Within PBEsol, Al2Au3PdZr2 (space group P3m1) is found to have a N(E) within ~0.2 eV of EF of 0.518 states/eV per atom, a modulus of rigidity (Hill average) of 60.43 GPa, a VRH-averaged elastic modulus E of 160.4 GPa, an elastic tensor component C11 of 236.1 GPa, an elastic tensor component C12 of 126.0 GPa and an elastic tensor component C13 of 99.88 GPa.
HfPtNiGa (space group P-6m2) was studied in TM, where its N(E) within ~0.2 eV of EF equals 0.506 states/eV per atom.